- Sr(In₀.₇₅Y₀.₂₅)₂O₄ (Pnma), substitutionally disordered alloy: r2SCAN meta-GGA mixing energy 12.0 meV per atom, interaction parameter of mixing Ω_mix 0.224 eV per shared site, mass density 6.41 g/cm³, excess volume relative to Vegard's law 0.1 %
- CuGa₀.₆₂₅B₀.₃₇₅Se₂ (I-42d), substitutionally disordered alloy: r2SCAN meta-GGA mixing energy 23.2 meV per atom, interaction parameter of mixing Ω_mix 0.397 eV per shared site, mass density 5.62 g/cm³, excess volume relative to Vegard's law 0.0 %